DFT results

We ran PET-OMAD-S (machine-learned potential) on WMo3O12 (P1) and found that its unit cell volume is 215.5 Å³, its number of formula units Z is 1 and its volume per atom is 13.47 Å³. When luzonite-type InGa3P4 (P-43m) is calculated with PET-MAD-S 1.6+D3(BJ) (machine-learned potential), the cell volume is 169.8 Å³ and the number of formula units Z is 1.